Simulation summary

formula & space group & system & theory & remark & result \\
\hline
orthorhombic Sr2Au3Sn & Imm2 & 119Sn nuclear gamma resonance (NGR) spectrum & r²SCAN & - & Sn isomer shift relative to CaSnO3 or SnO2 2.01 mm/s; quadrupole splitting (QS) at the Sn site -0.42 mm/s; V_zz(Sn) 5.06 ×10²¹ V/m²; asymmetry parameter η of the Sn EFG tensor 0.00 \\
Sc3Rh5Pd2P2 & I4/mmm & - & r²SCAN & - & number of 3p electrons per phosphorus atom in filled states 3.6; occupied P 3p band centre relative to E_F -5.11 eV \\
CsNpCuPo3 & Cmcm & - & r2SCAN+rVV10 & - & DOS at the Fermi level (SOC included) 0.37 per eV per atom \\
orthorhombic C12H12ErNaO12 & C2221 & - & r2SCAN+rVV10 & - & mean Bader basin volume V_Bader of Na 8.6 Å³; mean Bader basin volume V_Bader of Er 12.0 Å³; mean Bader basin volume V_Bader of H 4.0 Å³; mean Bader basin volume V_Bader of C 8.3 Å³; mean Bader basin volume V_Bader of O 16.3 Å³ \\
amorphous aluminum hafnium oxide (Al0.82Hf0.18O1.59) & - & - & r2SCAN+rVV10 & a learned potential made the glass; this method failed its lab check; its conductivities tend to be low & k_AF (T = 300 K) 1.20 W/m-K; coefficient of thermal diffusivity at room temperature 0.478 mm²/s \\
tetragonal MgMnSn & P4/nmm & - & AM05 & - & average DOS within approximately ±0.2 eV of the Fermi level 0.741 states/eV per atom; spin polarization near E_F -23.09 %; largest on-site spin moment 2.542 Bohr magnetons \\
rhombohedral Sc4PdAgGa2 & R-3m & - & r²SCAN & - & interband imaginary permittivity ε″ at 3 eV 9.5; interband imaginary permittivity ε″ at 5 eV 10 \\
CsCl-type LaMg & - & - & r²SCAN & - & Raman efficiency of the strongest peak 0 ×10⁻⁹ per cm per sr; combined scattering efficiency of all Raman-active modes 0 ×10⁻⁹ per cm per sr \\
tetragonal Y5CN4 & I4/m & - & WC & doubtful: it includes the strain energy of another functional's geometry & formation energy from the elements -1.7 eV/atom \\
Ti3NbO8 & P2/m & - & r²SCAN & - & D_calc 4.69 g/cm^3; E_hull (compound itself excluded from the hull) 15 meV atom⁻¹; atomization energy per atom 6.78 eV/atom; electronic DOS g(E_F) 0.39 per eV per atom \\
junction between MgTe and InSb, (110) orientation, at the in-plane lattice constant of InSb & - & - & HSE06+SOC & - & VBO (MgTe − InSb) -1.501 eV; calculated band gap of MgTe 2.893 eV; calculated band gap of InSb 0.077 eV \\
BaZnGa & Imm2 & - & r²SCAN & - & NN Zn–Ga separation 2.76 Å; NN Ba–Ga separation 3.30 Å \\